First-principles data

Within r2SCAN, Ti₄Ta₄W₃ (C2/m) is found to have a B0 of 186 GPa.

Within PET-MAD-S 1.6 (machine-learned potential), Mo₆RuAlC₄ (P-6m2) is found to have a B0 of 251 GPa.

Within r2SCAN+U, Rb₂Fe(SO₄)₂·6H₂O (P2₁/c) is found to have a B0 of 26 GPa.

KLaZr₂O₆ (P4/mmm) was studied in PBEsol, where its B0 equals 167 GPa.

Within r2SCAN, Y₂Ni₂Al₃ (C2/m) is found to have a B0 of 98 GPa.

Ga2Al3PSb2As2 (C2) was studied in MACE-MPA-0 (machine-learned potential), where its B0 equals 64 GPa.

Within r2SCAN, Ti₃VZn₄ (Pmmm) is found to have a B0 of 114 GPa.

Within r2SCAN+rVV10, Au₂GeS₃ (Cmc2₁) is found to have a B0 of 26 GPa.

BaIn₂O₄ (P2₁/m) was studied in r2SCAN, where its B0 equals 110 GPa.

Ba5Hf2N6 (P-1) was studied in r2SCAN, where its B0 equals 62 GPa.

ScAu₂Sn (P4/mmm) was studied in PET-OMat-S (machine-learned potential), where its B0 equals 91 GPa.

CsSnSb (P3m1) was studied in r2SCAN, where its B0 equals 23 GPa.